Computed values

crystal & space group & case & functional & remark & result \\
\hline
Al2Ga2Ca & I4/mmm, No. 139 & - & DFT (r2SCAN) & - & plasma frequency 4.7 eV; RMS Fermi speed 0.73 ×10⁶ m/s; electronic density of states N(EF) for both spin directions 0.31 per eV per atom; electron–phonon mass-enhancement parameter λ 0.50; λtr 0.51; λtr-weighted median phonon energy 13 meV \\
β-GaSe & - & Nb at the Ga position, 1 of 16 replaced & rev-vdW-DF2 & - & substitution energy 2.2 eV \\
RuS2O8 & C2/m, No. 12 & - & r2SCAN+rVV10 & - & single-crystal elastic constant C44 10.7 GPa; single-crystal elastic constant C55 22.8 GPa; single-crystal elastic constant C66 9.3 GPa; single-crystal elastic constant C15 -5.2 GPa; single-crystal elastic constant C25 -2.6 GPa; single-crystal elastic constant C35 -15.2 GPa \\
AgCuBa2 & Pmc21, No. 26 & - & DFT (r2SCAN) & - & Fermi-level DOS projected onto Ba 5d orbitals (per eV per Ba atom) 0.81; Fermi-level DOS projected onto Cu 3d orbitals (per eV per Cu atom) 0.044; Fermi-level DOS projected onto Ag 4d orbitals (per eV per Ag atom) 0.027 \\
RuSn2 & I4/mcm & at 300 K & DFT (r2SCAN) & - & 50% quantile of the κL-weighted phonon frequency distribution 53 cm⁻¹; 90% quantile of the κL-weighted phonon frequency distribution 134 cm⁻¹ \\
Mg2Si2AsP3 & C2, No. 5 & As antisite on the P site, 4c position, (x, y, z) = (0.25, 0.26, 0.71), growth chemical potentials minimizing the defect's E_form & r2SCAN with HSE06 band edges & - & formation energy with the Fermi level at midgap 0.01 eV \\
TiCu2S3 & C2/m, No. 12 & (40-1) surface plane, outermost layer CuS, subsurface S, from the bulk band edges & DFT (r2SCAN) & - & surface ionization potential 5.2 eV \\
ZnAu2Pd2 & I4/mmm, No. 139 & - & DFT-PBEsol & - & lowest q = 0 optical phonon frequency ν_opt (minus sign if imaginary) 71.86 cm⁻¹ \\
C7H5NSSe & P21/c, No. 14 & - & r2SCAN+rVV10 & - & EFG Vzz (S) 18.2 ×10²¹ V/m²; ηQ(S) 0.74; S NQCC (absolute value) 30.6 MHz; highest S NQR frequency 16.6 MHz \\
GaZn2AuSr & I4mm, No. 107 & - & MACE-MPA-0 (machine-learned potential) & - & formation energy per atom -0.4 eV per atom \\
tetragonal Zr2Ni(110) on top of trigonal SrSb2O6(11-20) & - & - & r2SCAN+rVV10 with HSE06 band edges & this method failed a lab check: a barrier's change between two metals on one substrate & n-type barrier height 0.74 eV; p-type barrier height 4.11 eV \\
CdCs3Br6 & Cmc21, No. 36 & - & r2SCAN+rVV10 & - & distance between the nearest cadmium and bromine atoms 2.60 Å; shortest Br–Br distance 2.91 Å; distance between the nearest cesium and bromine atoms 3.40 Å \\
Ga2LaAg3O6 & C2/m, No. 12 & - & hybrid DFT (HSE06) & - & computed band gap 2.3 eV \\
Ni2GdCaP2 & P63/mmc, No. 194 & - & DFT (r2SCAN) & - & bare Drude plasma energy 3.82 eV; minimum unscreened ħω_p over polarizations 0.88 eV; lowest bulk plasmon energy 16.13 eV; fraction of incident sunlight absorbed by an opaque specimen 51 %; VLT (10 nm film) 37 %; width of the hyperbolic frequency range 0.14 eV \\
AuBa & P63/mmc, No. 194 & - & TM & - & formation energy per atom -0.5 eV per atom \\
C5H6O4S3 & C2/c & - & hybrid DFT (HSE06) & - & computed lowest direct bandgap 3.37 eV; bandgap calculated with spin–orbit coupling (SOC) 3.23 eV \\